Calculated properties

| formula | space group | method | result |
|---|---|---|---|
| Al8Fe4Y | I4/mmm | r2SCAN | mean Bader charge on yttrium atoms 1.55 e; mean Bader charge on iron atoms -1.93 e; mean Bader charge on aluminum atoms 0.77 e |
| BaNi6P2 | P4/mmm | r2SCAN | mean Bader charge on barium atoms 1.32 e; mean Bader charge on nickel atoms 0.03 e; mean Bader charge on phosphorus atoms -0.75 e |